Compound  Space group  System  Theory  Remark  Result
MoNb  Fd-3m  in the unit cell of TaNb  PBEsol  -  density of states N(E) averaged over approximately EF ± 0.2 eV 0.756 states/eV per atom
W5Si3 on BAs(001)  -  -  r2SCAN with HSE06 band edges  this method failed its lab check  n-SBH 1.36 eV; p-SBH 0.40 eV